Simulation summary

Formula & Symmetry & Theory & Total magnetic moment per atom [μB/atom] \\
\hline
Y$_{2}$NiPdO$_{6}$ & C2/m & r²SCAN+U & 0.00 \\
MnRu & Pm$\bar{3}$m & r²SCAN & 1.57 \\
Tl$_{3}$Cu$_{2}$PdF$_{9}$ & C2 & r²SCAN+U & 0.00 \\
CaBiPuO$_{6}$ & P$\bar{3}$1c & r²SCAN & 0.11 \\
Sr$_{2}$CdRhO$_{6}$ & P2$_{1}$/c & r²SCAN & 0.00 \\
K$_{2}$TlNpCl$_{6}$ & P2$_{1}$/c & r²SCAN+U & 0.40 \\
U2H2Br3Cl & P3m1 & r²SCAN+rVV10 & 0.00 \\
AgZrSi$_{2}$O$_{7}$ & C2 & r²SCAN & 0.00 \\